First-principles data

SrSnP (space group P4/nmm), holes | HSE06 + spin-orbit coupling | thermopower at 900 K for a doping level of 1e+21 cm⁻³: -11 μV K⁻¹
Au8Sc (space group I4/mmm) | r²SCAN | modulus of elasticity in shear: 17 GPa | modulus of elasticity: 50 GPa
Nb3TiO6 (space group R-3), substitutional Cl on the O site (Cl_O), 18f lattice site located at 0.08, 0.24, 0.17 | r²SCAN with HSE06 band edges | ε(1+/0) − E_v: 1.26 eV
In4AuLa (space group Cmcm) | r²SCAN | ω_p: 4.23 eV | rms electron group velocity at E_F: 6.74 ×10⁵ m/s | product of resistivity and mean free path: 20.1 ×10⁻¹⁶ Ω m² | plasma frequency along the direction where it is lowest: 3.79 eV | maximum Drude plasma frequency: 4.50 eV | product of resistivity and electron mean free path along the most favourable axis: 18.3 ×10⁻¹⁶ Ω m²
crystalline Ta3Lu on amorphous Al2O3 with 7 O/nm² between them | r²SCAN with HSE06 band edges (remark: a learned potential made the glass; doubtful) | Schottky barrier Φ_p: 4.851 eV
bixbyite indium(III) oxide, Ti–N defect pair (Ti_In–N_O) | r²SCAN (remark: N_O–Ti_In(+5) may not be converged) | complex binding energy for (N_O-Ti_In)⁵⁺ from N_O⁴⁺ + Ti_In¹⁺ (energy released on pairing): -1.17 eV
PbCaBa (space group Pnma) | r²SCAN + spin-orbit coupling (remark: The undoped crystal's own electrons and holes change the coefficient by 10 μV/K or more up to 10¹⁹ per cm³ at 600 K and up to 10²⁰ at 900 K, and the second set's often at heavier doping and lower temperature too. Those values, of which some even have their sign reversed, hang on the gap, and on giving electrons and holes the same relaxation time. r2SCAN usually makes a gap too narrow) | n_i at 300 K: 4.8e+16 cm^-3 | n_i at 600 K: 3.1e+18 cm^-3 | n_i at 900 K: 2e+19 cm^-3
In4Ga2Se5S (space group P3m1), neutral In vacancy (site 2 of 4), 36-atom cell, from the pure elements | LDA (remark: doubtful: it includes the strain energy of another functional's geometry) | E_f: 2.4 eV
CeYCu2O2Te2 (space group P4mm) | r²SCAN | n(Ce 5d) per atom summed over filled states: 1.3 | occupied Ce 5d band center relative to the valence band maximum: -5.01 eV | n(Ce 4f) per atom summed over filled states: 1.2 | occupied Ce 4f band center relative to the valence band maximum: -0.47 eV | n(Y 4d) per atom summed over filled states: 1.3 | occupied Y 4d band center relative to the valence band maximum: -5.05 eV
AlMgCa (space group Imma) | optB88-vdW | computed band-gap energy: 0.0 eV
luberoite (Pt5Se4) | r²SCAN | average phonon frequency of the Pt atoms: 129 cm⁻¹ | average phonon frequency of the Se atoms: 195 cm⁻¹
Cr2GaTlO8 (space group P-3m1) | r²SCAN | avg. Bader charge (Tl): 0.93 e | avg. Bader charge (Ga): 2.13 e | avg. Bader charge (Cr): 2.22 e | avg. Bader charge (O): -0.94 e
In3Ag2Hf3 (space group Immm) | r²SCAN | ε_2^inter(3 eV): 17 | ε_2^inter(5 eV): 9.3
Mg5Pd (space group Pmma) | r²SCAN | CIELAB lightness L*: 93 | CIELAB a* (+ red, − green): 0.00 | CIELAB yellow-blue coordinate b*: 2 | CIELAB chroma: 2
Zr3NiTe6 (space group P-31m) | r²SCAN | mass density: 6.75 g/cm³ | cohesive energy E_c: 4.43 eV atom⁻¹ | DOS at the Fermi level: 0.47 per eV per atom
AgIrTi4 (space group P4/mmm), at p = 4 GPa | vdW-DF3-opt2 | cell volume per atom: 16 Å^3/atom
Ga7MgCaSr (space group Pmm2), superlattice with a 1 + 1 repeat | LDA | DOS near E_F (about ±0.4 eV): 0.253 states/eV per atom
ZnSe0.9375Te0.0625/MgS heterostructure on a (001) GaAs substrate | HSE06 + spin-orbit coupling | conduction band offset of MgS with respect to ZnSe0.9375Te0.0625: 0.544 eV | valence band offset of ZnSe0.9375Te0.0625 with respect to MgS: 1.811 eV | computed E_g(ZnSe0.9375Te0.0625): 2.180 eV | computed E_g(MgS): 4.534 eV
Ag4Cu2Ca3 (space group C2/m) | r²SCAN | density of states at the Fermi level: 0.35 per eV per atom
K2EuSi4O10F (space group P21/m) | r²SCAN | spin splitting between the valence band edges: 0.91 eV | opposite-spin conduction band edge above the CBM: 3.72 eV
BaZn2P2O8 (space group R-3) | r²SCAN + spin-orbit coupling | valence-band spin-splitting energy: 0.00 meV | valence-band linear Rashba/Dresselhaus spin-splitting coefficient: 0.00 eV Å | conduction-band spin splitting: 0.00 meV | SOC-induced spin-splitting parameter α (conduction band): 0.00 eV Å
SnSi3 (space group P-3m1), ε_[0001] = +4.5%, uniaxial | MS0 | cell volume per atom: 24 Å^3/atom
aluminum nitride, substitutional Ag on the Al site (Ag_Al) | r²SCAN with HSE06 band edges | free-to-bound emission linewidth at 300 K (electron capture in charge state -1): 0.54 eV
Li4Se3S (space group P3m1), under +5.4% shear between [0001] and [11-20] | BLYP (remark: without LO-TO splitting) | maximum zone-center phonon frequency (no LO-TO splitting): 327 cm⁻¹